| formula | symmetry | system | method | remark | result |
|---|---|---|---|---|---|
| CaFe4Si6 | I-42m | - | r2SCAN + SOC | - | Fe orbital magnetic moment (spin quantization axis along a) 0.029 Bohr magnetons; orbital magnetic moment of iron with spins along c 0.018 Bohr magnetons |
| Ni2SnTe3 | P-3m1 | - | r2SCAN+rVV10 | - | K_0 53 GPa |
| MnFe3Co4 | P4/mmm | - | r²SCAN | - | EFG V_zz (Mn) -0.22 ×10²¹ V/m²; Mn-site field-gradient asymmetry parameter 0.00; absolute value of eQV_zz/h at the manganese nucleus 1.77 MHz; highest-frequency Mn NQR line 0.532 MHz; EFG V_zz (Co) 0.74 ×10²¹ V/m²; Co-site field-gradient asymmetry parameter 0.95 |
| V7Ga | I4/mmm | - | r²SCAN | - | CIE 1976 lightness 77; CIE 1976 a* coordinate 2; colour coordinate b* 2; chroma in the CIE L*a*b* colour space 3 |
| Li2GeO3 | Cmc21 | Li vacancy | r2SCAN with HSE06 band edges | further charges may be stable | number of unpaired electrons (q = 0) 1; number of unpaired electrons (q = -1) 0.00 |
| Ti3Nb3Ir2 | Pmm2 | - | r²SCAN | - | D(E) averaged from about 0.2 eV below to about 0.2 eV above E_F 0.832 states/eV per atom |
| Ta2W5 | R-3m | - | RPA@r2SCAN | - | ΔH_f -0.08 eV per atom |
| K3CdH5 | I4/mcm | - | r²SCAN | - | ΔH_f -0.25 eV per atom |
| K3Ta2NbO9 | Cmmm | - | mTASK | - | computed band-gap energy 2.98 eV |
| MgGa2GeN4 | I-42m | silicon incorporated on the gallium sublattice, under the most favorable growth conditions for the defect | r2SCAN with HSE06 band edges | - | formation energy with the Fermi level at midgap 0.45 eV |
| LiY3Si2O8F2 | C2/c | - | r²SCAN | - | computed band-gap energy 6.02 eV |
| CaSn2S3 | I4/mmm | +1.5% uniaxial strain along [100] | vdW-DF3-opt2 | - | strain energy per atom 1.171 meV/atom; uniaxial stress σ (positive in tension) 1.105 GPa |